Computed values

compound  symmetry  functional  remark  total spin moment [μB per formula unit]
pyrophanite (manganese(II) titanate)  R-3  BLYP  in its own antiferromagnetic order  0.00
cubic GaCoRuV  F-43m  MS-B86bl  other calculations of this phase find no net moment  1.0
triclinic Fe2SeS2  P-1  r2SCAN+rVV10  -  0.46
orthorhombic Al2Mn4ScLaMg2  C222  r2SCAN+SOC  another spin order may be lower  7.85
monoclinic IrY3Ca  P21/m  r²SCAN  -  0.61
rhombohedral manganese(II) selenide  R-3m  DFT-LDA  -  0.00
cubic FeYS3  Pm-3m  r²SCAN  another spin order may be lower  3.04
cubic Ti4Ge3  I-43d  GGA-PBEsol  -  0.00
Y2Pd3Al5  Ibam  r²SCAN  -  0.00
Au2ZnGa2  P63/mmc  r²SCAN  -  0.00
double perovskite Sr2AlTaO6  Fm-3m  GGA-PBEsol  -  0.00
rhombohedral Ni3Rh2  R-3m  GGA-PBEsol  -  3.14
BaYMn4P4  P4/mmm  r²SCAN  other calculations of this phase find no net moment  8.28
AcMg2Ga2  P4/mmm  r²SCAN  -  0.00
cubic Mo2ZnO4  Fd-3m  r2SCAN+U  -  0.00
cubic magnesium bismuthide  Ia-3  r²SCAN  -  0.00
BaLaCo2O5  P4/mmm  r2SCAN+rVV10  another spin order may be lower  5.85
rhombohedral Re3VSc2  R-3m  r²SCAN  the magnetic order is undecided  0.2
orthorhombic Sc3SiN  Cmcm  r²SCAN  the magnetic order is undecided  0.4
NiCo3Cr8S16  R3m  r²SCAN  -  0.00
monoclinic Ti4ZrN5  C2/m  GGA-PBE  -  0.00
orthorhombic ZnYCsSe3  Cmcm  r2SCAN+rVV10  -  0.00
cubic MoMnBa2O6  Fm-3m  optB88-vdW+SOC  other calculations of this phase find no net moment  3.51
layered perovskite strontium pyroniobate  Cmc21  HSE  -  0.00
orthorhombic Tl2Na5Cl7  Cmmm  r2SCAN+rVV10  -  0.00
triclinic NbBa3O6  P1  r²SCAN  the magnetic order is undecided  1.0
hexagonal PdCo  P-6m2  r²SCAN  -  2.32
monoclinic SbAsTeS  P21/m  vdW-DF-cx  -  0.00
cubic PtCo  Pm-3m  r²SCAN  another spin order may be lower  2.45
monoclinic lanthanum niobate  P21/c  HSE  -  0.00
orthorhombic V2ScGe  Cmcm  r²SCAN  -  0.00
hexagonal Ni3Fe2Gd  P6/mmm  r²SCAN  -  0.07